crystal  symmetry  case  theory  remark  result
TlPrTe₂ (0001) surface  R3̄m  outermost layer a half layer of Tl, subsurface Te, from the bulk band edges  r2SCAN+rVV10  4f levels left out  surface ionization energy 3.66 eV
BaMg₂P₂ (101̄1) surface  P3̄m1  -  r2SCAN+rVV10  -  surface ionization energy 3.80 eV
Ca₃CrN₃ (010) surface  Cmcm  outermost layer Ca, subsurface Ca₂N₃, from the bulk band edges  r2SCAN meta-GGA  The ionisation energy lies outside the usual range, so it may be wrong  surface ionization energy 1.61 eV
Cu₂ScO₄ (211) surface  I4₁/a  outermost layer O, subsurface Cu, from the bulk band edges  r2SCAN meta-GGA  -  surface ionization energy 5.82 eV
Li2AgVO4  Pmn21  (010) surface  r2SCAN meta-GGA  -  surface ionization energy 5.30 eV
columbite MgNb₂O₆ (100) surface  -  outermost layer a half layer of Mg, subsurface O, from the bulk band edges  r2SCAN meta-GGA  -  surface ionization energy 5.52 eV
LuAP (LuAlO₃)  -  (010) surface plane, outermost layer a half layer of LuO, subsurface O, from the bulk band edges  r2SCAN meta-GGA  -  surface ionization energy 5.86 eV
C13H10CdFNO5  P-1  (011) surface, ending in O over 2 H, from the bulk band edges  HSE06 hybrid DFT  -  surface ionization energy 7.31 eV
SnSiO₄ (010) surface  Cmmm  d_slab = 9.7 Å  r2SCAN meta-GGA  -  surface ionization energy 7.26 eV
Cd₅S₄Te (100) surface  I4̄m2  d_slab = 8.5 Å  HSE06 hybrid DFT  -  surface ionization energy 5.72 eV
Cs₂Te₃ (110) surface  Cmc2₁  d_slab = 20.6 Å  HSE06@PBE  -  surface ionization energy 4.43 eV
Sr2CdSb2  Cmc21  (100) surface, 4.7 Å film  r2SCAN meta-GGA  -  surface ionization energy 3.96 eV
Ga₃O₃(PO₄)  R3m  (112̄0) surface plane, outermost layer GaO, subsurface O, from the bulk band edges  r2SCAN meta-GGA  -  surface ionization energy 8.47 eV
MgCdTe₂ (001) surface  I4̄2d  outermost layer Cd (out of MgCd), subsurface 2 Te, from the bulk band edges  r2SCAN+rVV10  -  surface ionization energy 5.70 eV
Ca₂BiO₄ (110) surface  Fd3̄m  outermost layer a half layer of CaO₂, subsurface CaBiO₂, from the bulk band edges  r2SCAN meta-GGA  -  surface ionization energy 4.70 eV
SrCa3F8  Pm-3m  (221) surface, ending in half a plane of F over 2 Ca, from the bulk band edges  r2SCAN meta-GGA  -  surface ionization energy 8.10 eV
Sr₆Sc₂Al₄O₁₅ (201) surface  C2  outermost layer O (out of SrAlO), subsurface SrO, SrAl (out of SrAlO) and O, from the bulk band edges  HSE06 hybrid DFT  -  surface ionization energy 7.07 eV
TlCdCrCl₆ (112̄0) surface  P312  d_slab = 6.5 Å  r2SCAN+rVV10  -  surface ionization energy 7.17 eV
ScPSe₂S₂ (010) surface  P1̄  outermost layer Se, subsurface S, from the bulk band edges  HSE06 hybrid DFT  -  surface ionization energy 6.86 eV
Mg₃ZnO₄ (241) surface  Cmmm  outermost layer Mg₃ZnO₄, subsurface Mg₃ZnO₄, from the bulk band edges  r2SCAN meta-GGA  -  surface ionization energy 5.65 eV
Li₈Bi₂PdO₁₀ (010) surface  C2/m  outermost layer Li₈Bi₂PdO₁₀, subsurface Li₈Bi₂PdO₁₀, from the bulk band edges  r2SCAN meta-GGA  -  surface ionization energy 5.33 eV
La₁₅GdO₂₄ (110) surface  C2  outermost layer LaO₂, subsurface O, from the bulk band edges  r2SCAN meta-GGA  -  surface ionization energy 4.37 eV
CaMg₂S₃ (101̄0) surface  P3̄m1  d_slab = 9.8 Å  PBEsol+D3  -  surface ionization energy 3.99 eV
Sr2MgTeO6  C2/m  (001) surface, ending in half a plane of Mg over O, from the bulk band edges  HSE06 hybrid DFT  -  surface ionization energy 5.34 eV
GdBiO₄ (101̄) surface  P2₁/c  outermost layer a half layer of O, subsurface 2 O, a half layer of O and Bi, from the bulk band edges  r2SCAN meta-GGA  -  surface ionization energy 7.04 eV
MgZnS₂ (001) surface  P4̄m2  outermost layer a half layer of Zn, subsurface S, from the bulk band edges  r2SCAN meta-GGA  -  surface ionization energy 6.39 eV
SrCaF₄ (011̄5) surface  R3̄m  outermost layer F, subsurface Ca, from the bulk band edges  r2SCAN meta-GGA  -  surface ionization energy 7.74 eV
CaTa₂O₆ (010) surface  Pnma  outermost layer a half layer of CaO₂, subsurface O, from the bulk band edges  HSE06 hybrid DFT  -  surface ionization energy 7.94 eV
C₁₆H₁₄N₂O₄Pb (010) surface  C2/c  outermost layer 2 O, subsurface 2 H, from the bulk band edges  HSE06 hybrid DFT  -  surface ionization energy 6.88 eV
Tl₂PtCl₆ (110) surface  Fm3̄m  outermost layer 2 Cl, subsurface Tl₂PtCl₂, from the bulk band edges  r2SCAN+rVV10  -  surface ionization energy 7.32 eV
GaB3N2P2  -  sheet  r2SCAN meta-GGA  doubtful  ionization energy 5.31 eV
Rb₂LiVCl₆ (010) surface  C2/m  outermost layer 2 Cl, subsurface Rb₂LiVCl₂, from the bulk band edges  r2SCAN+U  -  surface ionization energy 6.69 eV